First-principles data

Q: What does r²SCAN give for AlGe (space group P$\bar{1}$, No. 2)?
A: The elastic stiffness constant C$_{11}$ is 161 GPa, the elastic stiffness constant C$_{12}$ is 48.8 GPa, the elastic stiffness constant C$_{13}$ is 14.3 GPa, the elastic stiffness constant C$_{22}$ is 152 GPa, the elastic stiffness constant C$_{23}$ is 21.6 GPa and the elastic stiffness constant C$_{33}$ is 112 GPa.

Task: estimate the r²SCAN result for Ca$_{2}$Ge (space group Pnma, No. 62).
Answer: elastic stiffness constant C$_{11}$ 56.1 GPa, elastic stiffness constant C$_{12}$ 21.9 GPa, elastic stiffness constant C$_{13}$ 20.0 GPa, elastic stiffness constant C$_{22}$ 74.8 GPa, elastic stiffness constant C$_{23}$ 31.3 GPa and elastic stiffness constant C$_{33}$ 72.4 GPa

Task: estimate the r²SCAN result for Ba$_{2}$SrWO$_{6}$ (space group C2/m, No. 12).
Answer: elastic stiffness constant C$_{11}$ 195 GPa, elastic stiffness constant C$_{12}$ 62.0 GPa, elastic stiffness constant C$_{13}$ 85.3 GPa, elastic stiffness constant C$_{22}$ 179 GPa, elastic stiffness constant C$_{23}$ 94.1 GPa and elastic stiffness constant C$_{33}$ 173 GPa

Task: estimate the r²SCAN result for La$_{2}$RuSi$_{3}$ (space group Fmmm, No. 69).
Answer: elastic stiffness constant C$_{11}$ 205 GPa, elastic stiffness constant C$_{12}$ 46.7 GPa, elastic stiffness constant C$_{13}$ 74.1 GPa, elastic stiffness constant C$_{22}$ 140 GPa, elastic stiffness constant C$_{23}$ 44.3 GPa and elastic stiffness constant C$_{33}$ 199 GPa